Simulation summary

| compound | space group | theory | remark | result |
|---|---|---|---|---|
| MgTiNi | P4/nmm | r²SCAN | - | conventional cell volume 94.02 Å³; number of atoms in the cell 6 |
| GePb2C2Sn | P3m1 | GGA-PBE | - | conventional cell volume 135.8 Å³; number of atoms in the cell 6 |
| FeInO2Cl2 | Pmm2 | r²SCAN+U+rVV10 | - | conventional cell volume (6 atoms) 107.2 Å³; volume per atom 17.87 Å³ |
| Hg4CdSeTe4 | I-4 | GGA-PBE | - | conventional cell volume 706.1 Å³; number of formula units Z 2 |
| C26H20N2O2S4 | P-1 | r²SCAN+rVV10 | - | conventional cell volume 557.3 Å³; number of formula units Z 1 |
| SrLaMnTiO6 | P2/c | r²SCAN+U | - | conventional cell volume (40 atoms) 480.0 Å³ |
| copper cobalt germanium sulfide (Cu2CoGeS4) | I-42m | r²SCAN | - | conventional cell volume 290.2 Å³; number of formula units Z 2 |
| Pt2CoPdNi12 | Fmm2 | GGA-PBEsol | - | conventional cell volume 725.3 Å³; number of formula units Z 4; volume per atom 11.33 Å³ |
| Cd2Be2SeTe3 | P3m1 | r²SCAN | - | conventional cell volume 217.6 Å³; number of formula units Z 1 |
| Hf4CN3 | Cmmm | DFT-LDA | - | conventional cell volume 181.6 Å³; number of atoms in the cell 16; volume per atom 11.35 Å³ |
| Heusler MnRu2Ga | Fm-3m | GGA-PBEsol | not the ground state | conventional cell volume 206.8 Å³; number of atoms in the cell 16 |
| GeSb4S4 | P-3m1 | optB86b-vdW | - | conventional cell volume 223.7 Å³; number of atoms in the cell 9 |
| NbZn2Ga | P4/mmm | optB86b-vdW | - | conventional cell volume (4 atoms) 60.31 Å³; volume per atom 15.08 Å³ |
| Mg2BPN4 | I-4 | r²SCAN | - | conventional cell volume 145.9 Å³; number of formula units Z 2 |
| TiSiC2 | P63mc | PBE+SOC | - | conventional cell volume 94.55 Å³; number of formula units Z 2; volume per atom 11.82 Å³ |
| BaNbSbO6 | Cm | HSE | - | conventional cell volume 285.2 Å³; number of formula units Z 2 |
| RbKZnTe | F-43m | HSE | - | conventional cell volume 612.2 Å³; number of formula units Z 4; volume per atom 38.26 Å³ |
| Sb14Te13Se8 | R-3 | r²SCAN+rVV10 | - | conventional cell volume (hexagonal axes, 105 atoms) 3234 Å³ |
| InAl2Sb3 | Pmn21 | GGA-PBEsol | - | conventional cell volume (Z = 2) 371.7 Å³; volume per atom 30.98 Å³ |
| β-cadmium(II) oxalate | - | r²SCAN+rVV10 | - | conventional cell volume 160.0 Å³; number of atoms in the cell 14 |
| Al4C2Ge | R3m | DFT-LDA | - | conventional cell volume (hexagonal axes) 289.2 Å³; number of formula units Z 3; volume per atom 13.77 Å³ |
| Ti4V | I4/m | SevenNet-l3i5 (machine-learned potential) | - | conventional cell volume 163.5 Å³; number of formula units Z 2; volume per atom 16.35 Å³ |
| Hg2GeSe4 | I-4 | r²SCAN+rVV10 | - | conventional cell volume 369.6 Å³; number of atoms in the cell 14 |
| lanthanum mononitride (LaN) | P63/mmc | GGA-PBEsol | - | conventional cell volume (4 atoms) 83.67 Å³ |